First-principles data

At the r²SCAN + SOC level, F3FrZn (Pm-3m, #221) shows a valence-band spin splitting of 0.00 meV, a valence-band spin-splitting constant of 0.00 eV Å, a conduction band spin-splitting energy of 0.00 meV and a spin-splitting coefficient α for conduction electrons of 0.00 eV Å. According to r²SCAN + SOC, tetragonal K2SnCl6 (P4/mnc) has a valence-band spin splitting of 0.00 meV, a valence-band spin-splitting constant of 0.00 eV Å, a conduction band spin-splitting energy of 0.00 meV and a spin-splitting coefficient α for conduction electrons of 0.00 eV Å. According to r²SCAN + SOC, C9H10BrNO4S (P-1, #2) has a valence-band spin splitting of 0.00 meV, a valence-band spin-splitting constant of 0.00 eV Å, a conduction band spin-splitting energy of 0.00 meV and a spin-splitting coefficient α for conduction electrons of 0.00 eV Å. According to r²SCAN + SOC, B2KO6Sb (Cc, #9) has a valence-band spin splitting of 0.00 meV and a conduction band spin-splitting energy of 0.00 meV.